Simulation summary

According to r2SCAN, Ta4Ir5Al (space group Pmmm, orthorhombic) has a single-crystal elastic constant C11 of 474 GPa, a single-crystal elastic constant C12 of 195 GPa, a single-crystal elastic constant C13 of 176 GPa, a single-crystal elastic constant C22 of 465 GPa, a single-crystal elastic constant C23 of 225 GPa and a single-crystal elastic constant C33 of 437 GPa.